DFT results

| Formula | Symmetry | Functional | Direct-transition absorption onset at α = 1 × 10⁴ cm⁻¹ [eV] | Calculated onset energy in excess of the band gap E_g [eV] | Direct-transition absorption onset at α = 10 × 10⁴ cm⁻¹ [eV] | Direct absorption coefficient at 589 nm [per μm] | Photovoltaic efficiency limit of a 0.5 μm film from direct optical transitions [%] |
|---|---|---|---|---|---|---|---|
| KNiPS₄ | P4₂/mnm | r2SCAN+rVV10 shifted to the HSE06 gap | 3.27 | 0.33 | 3.47 | 0.00 | 2.2 |
| Rb₃Tl₃CrCl₈ | C2/m | r2SCAN+U+rVV10 shifted to the HSE06 gap | 4.85 | 1.69 | 6.24 | 0.00 | 0.5 |